First-principles data

Compound & Space group & Functional & Remark & Lattice thermal conductivity anisotropy κ$_{max}$/κ$_{min}$ at 300 K (r2SCAN+U) & r2SCAN+U phonon thermal conductivity at 300 K in the direction of poorest heat conduction [W/(m K)] & Average lattice thermal conductivity at 300 K from the Boltzmann transport equation with r2SCAN+U [W/(m K)] \\
\hline
Cr3(PO4)2 & P21/c & Boltzmann equation in r2SCAN+U & without scattering by spins & 1.38 & 5.35 & 6.03 \\